Co2Cu3N3Sr2 (space group P4mm) by r2SCAN => total spin moment 0.00 μB per formula unit
CoMoPt2 (space group P4/mmm) by TPSS => total spin moment 2.33 μB per formula unit
As2CsInZn (space group I-4m2) by HSE06+D3 => total spin moment 0.00 μB per formula unit
Rb2ScInO4 (space group R-3m) by r2SCAN => total spin moment 0.00 μB per formula unit